{"compound": "LaNiGa2", "space_group": "Cmmm, No. 65", "method": "r2SCAN+rVV10", "unit-cell volume [Å³]": 312.0, "number of atoms in the cell": 16}
{"compound": "Ti2CoCuAl4", "space_group": "R-3m", "method": "PBEsol", "conventional cell volume (hexagonal axes, Z = 3) [Å³]": 333.8}
{"compound": "AgAuAl", "space_group": "Cmmm, No. 65", "method": "PBEsol", "unit cell volume [Å³]": 192.1, "number of atoms in the cell": 12}
{"compound": "Ga2ScB2N5", "space_group": "R3m", "method": "r2SCAN", "cell volume (hexagonal axes) [Å³]": 293.2, "number of formula units Z": 3}
{"compound": "M'-type YTaO4", "method": "PBEsol", "unit-cell volume (12 atoms) [Å³]": 145.3, "volume per atom [Å³]": 12.11}
{"compound": "Hf2VSe6", "space_group": "R-3, No. 148", "method": "LDA", "volume of the unit cell (hexagonal axes) [Å³]": 577.2, "number of atoms in the cell": 27}
{"compound": "Ag6P2Te7S", "space_group": "Pm, No. 6", "method": "r2SCAN", "cell volume V [Å³]": 467.5, "number of atoms in the cell": 16}
{"compound": "CGeSi14", "space_group": "P-4m2, No. 115", "method": "PBEsol", "unit cell volume [Å³]": 298.5, "number of formula units Z": 1}
{"compound": "Bi3InSe6", "space_group": "R3m, No. 160", "method": "HSE06+D3", "volume of the conventional unit cell (hexagonal axes, 30 atoms) [Å³]": 793.5}
{"compound": "KPF6", "space_group": "R-3", "method": "LAK", "conventional cell volume (hexagonal axes, Z = 3) [Å³]": 290.8}
{"compound": "Hf2GeSiO8", "space_group": "C2/m, No. 12", "method": "r2SCAN", "cell volume (48 atoms) [Å³]": 537.1, "volume per atom [Å³]": 11.19}
{"compound": "AuCd5", "space_group": "P-62m", "method": "PET-OMat-S (machine-learned potential)", "remark": "doubtful: it relaxed to a cell whose proportions differ from the given one's by over 8%", "volume of the conventional unit cell (6 atoms) [Å³]": 129.0}